Calculated properties

Crystal & Symmetry & Method & Remark & Magnetic moment [μB/formula unit] \\
\hline
orthorhombic Ti$_{10}$O$_{13}$N$_{3}$ & Cmcm, orthorhombic & r²SCAN & the magnetic order is undecided & 1.14 \\
Ti3InN & Pm-3m & r²SCAN & - & 0.00 \\
tetragonal Ba$_{2}$Sr$_{2}$MnFeTa$_{2}$O$_{12}$ & P$\bar{4}$m2, tetragonal & r²SCAN & - & 0.00 \\
trigonal Cu$_{2}$MgSe$_{2}$ & P$\bar{3}$m1, trigonal & r2SCANh & - & 0.00 \\
monoclinic Ag$_{2}$CdSiTeS$_{3}$ & Cm, monoclinic & B3LYP & - & 0.00 \\
hexagonal OsAl$_{2}$ & P6$_{4}$22, hexagonal & GGA-PBE & - & 0.00 \\
hexagonal BaGa$_{2}$O$_{4}$ & P6$_{3}$22, hexagonal & r²SCAN & - & 0.00 \\
monoclinic Ba$_{3}$NbCuAs$_{4}$ & P2$_{1}$/m, monoclinic & HSE & - & 0.00 \\
LaV3O9 & P21/m & r²SCAN & - & 0.00 \\
rhombohedral Rb$_{2}$BaPu$_{3}$O$_{12}$ & R$\bar{3}$m, rhombohedral & r²SCAN & - & 0.00 \\
orthorhombic Sr$_{5}$Fe$_{2}$CrO$_{10}$ & Fmm2, orthorhombic & PBE+U & another spin order may be lower & 2.00 \\
monoclinic Sr$_{2}$FeTaO$_{6}$ & P2$_{1}$/c, monoclinic & r2SCAN+U & - & 0.00 \\
monoclinic Cd$_{2}$(C$_{4}$H$_{3}$O$_{2}$N$_{2}$)$_{2}$(C$_{2}$O$_{4}$)·2H$_{2}$O & P2$_{1}$/c, monoclinic & r2SCAN+rVV10 & - & 0.00 \\
monoclinic MgCo$_{2}$MnO$_{4}$ & Pm, monoclinic & r2SCAN+U & - & 1.00 \\
ClO$_4$Sb$_2$Sm & #123 & r²SCAN & another spin order may be lower & 5.00 \\
rhombohedral KPt$_{2}$Se$_{3}$ & R$\bar{3}$m, rhombohedral & r2SCAN+rVV10 & - & 0.00 \\
triclinic RhTiS$_{3}$ & P1, triclinic & r2SCAN+rVV10 & the magnetic order is undecided & 0.04 \\
tetragonal Fe$_{2}$ZrGa$_{2}$ & I4/mmm, tetragonal & r²SCAN & another spin order may be lower & 4.72 \\
semi-Heusler MnCuSb & - & r2SCAN+rVV10 & - & 0.00 \\
BaLaAlO4 & P212121 & r²SCAN & - & 0.00 \\
rock-salt InAs & - & GGA-PBE & - & 0.00 \\
trigonal HfZr$_{2}$VS$_{8}$ & P3m1, trigonal & TPSS & another spin order may be lower & 1.00 \\
rhombohedral Mn$_{2}$PBr & R3m, rhombohedral & GGA-PBE & not the ground state & 9.05 \\
orthorhombic LaTiO$_{2}$N & I2$_{1}$2$_{1}$2$_{1}$, orthorhombic & r²SCAN & - & 0.00 \\